YSi(111)/Bi2O3(010) Schottky contact; r2SCAN+rVV10 with HSE06 band edges (remark: this method failed a lab check: a barrier's change between two metals on one substrate); electron barrier: 0.941 eV; hole barrier: 2.12 eV
WN(10-10)/SrF2(111) Schottky contact; r2SCAN+rVV10 with HSE06 band edges (remark: this method failed a lab check: a barrier's change between two metals on one substrate); electron barrier: 3.41 eV; hole barrier: 5.66 eV
P6/mmm ScB2(10-11) on F-43m SiGe(110); r2SCAN+rVV10 with HSE06 band edges (remark: this method failed a lab check: a barrier's change between two metals on one substrate); electron barrier: 0.72 eV; hole barrier: 0.29 eV
Sr(111)/orthorhombic perovskite-structured LaScO3(100); r2SCAN+rVV10 with HSE06 band edges; electron barrier: 1.24 eV
Au(111)/Ba2TiSi2O8(100) Schottky contact; r2SCAN+rVV10 with HSE06 band edges (remark: this method failed a lab check: a barrier's change between two metals on one substrate); electron barrier: 2.02 eV; hole barrier: 3.84 eV
amorphous La0.6Si0.4O1.03N0.44 on a GaN substrate; r2SCAN with hybrid band edges (remark: a learned potential made the glass; this method failed a lab check: barrier for electrons); electron barrier: 1.692 eV
TaP(001)/FeS2(100) Schottky contact; r2SCAN+rVV10 with HSE06 band edges (remark: this method failed a lab check: a barrier's change between two metals on one substrate); electron barrier: 0.466 eV; hole barrier: 1.77 eV
monolayer PdSe2 on Os(0001); r2SCAN+rVV10 with HSE06 band edges (remark: the sheet didn't stay whole; this method failed a lab check: a barrier's change between two contacts, against spectra); electron barrier: 1.065 eV; hole barrier: 1.18 eV
TiAl(001)/BaHCl(001) Schottky contact; r2SCAN+rVV10 with HSE06 band edges (remark: this method failed a lab check: a barrier's change between two metals on one substrate); electron barrier: 0.750 eV; hole barrier: 3.68 eV
monolayer PdSe2 on VN(100); r2SCAN+rVV10 with HSE06 band edges (remark: this method failed a lab check: a barrier's change between two contacts, against spectra); electron barrier: 0.511 eV; hole barrier: 1.73 eV
In contact to AlAs(001); r2SCAN with HSE06 band edges (remark: this method failed a lab check: a barrier's change between two contacts on one III–V crystal; this method failed a lab check: a barrier's change between two nitrides or other such compounds on Si or Ge); electron barrier: 1.12 eV; hole barrier: 0.87 eV
Au(100)/SrIn2O4(100) Schottky contact; r2SCAN+rVV10 with HSE06 band edges (remark: this method failed a lab check: a barrier's change between two metals on one substrate); electron barrier: 1.24 eV; hole barrier: 2.25 eV
monolayer GaTe on ZrSiTe; r2SCAN+rVV10 with HSE06 band edges (remark: this method failed a lab check: a barrier's change between two contacts, against spectra); electron barrier: 1.31 eV; hole barrier: 0.808 eV
Mo2N(001)/MgTe2(100) Schottky contact; r2SCAN+rVV10 with HSE06 band edges (remark: this method failed a lab check: a barrier's change between two metals on one substrate); electron barrier: 0.25 eV; hole barrier: 1.49 eV
Sc2Pt contact to InAlP2(110); r2SCAN with HSE06 band edges (remark: this method failed its lab check); electron barrier: 0.85 eV; hole barrier: 1.39 eV
Yb3Ge5 contact to H-terminated diamond(001); r2SCAN with HSE06 band edges (remark: this method failed its lab check); electron barrier: 3.93 eV; hole barrier: 1.36 eV
Zr5Te4 contact to Si(110); r2SCAN with HSE06 band edges (remark: this method failed its lab check); electron barrier: 0.43 eV; hole barrier: 0.69 eV
TiAl2 contact to H-terminated diamond(110); r2SCAN with HSE06 band edges (remark: this method failed its lab check); electron barrier: 4.91 eV; hole barrier: 0.38 eV
Bi3Se4(0001)/La2Hf2O7(110) Schottky contact; r2SCAN+rVV10 with HSE06 band edges (remark: this method failed a lab check: a barrier's change between two metals on one substrate); electron barrier: 3.89 eV; hole barrier: 2.01 eV
YSb(100)/MgO(100) Schottky contact; r2SCAN+rVV10 with HSE06 band edges (remark: this method failed a lab check: a barrier's change between two metals on one substrate); electron barrier: 3.41 eV; hole barrier: 3.29 eV
Fe(110)/BaZnF4(010) Schottky contact; r2SCAN+rVV10 with HSE06 band edges (remark: this method failed a lab check: a barrier's change between two metals on one substrate); electron barrier: 1.28 eV; hole barrier: 5.89 eV
Fm-3m Co2MnSi(110) on F-43m ZnSe(110); r2SCAN+rVV10 with HSE06 band edges (remark: this method failed a lab check: a barrier's change between two metals on one substrate); electron barrier: 0.134 eV; hole barrier: 2.21 eV
Zr5Te4(100)/MgSc2S4(110) Schottky contact; r2SCAN+rVV10 with HSE06 band edges (remark: this method failed a lab check: a barrier's change between two metals on one substrate); electron barrier: 0.09 eV; hole barrier: 2.51 eV
P-6m2 NbN(10-10) on Fm-3m CaSe(100), fit 2; r2SCAN+rVV10 with HSE06 band edges (remark: this method failed a lab check: a barrier's change between two metals on one substrate); electron barrier: 2.57 eV; hole barrier: 0.276 eV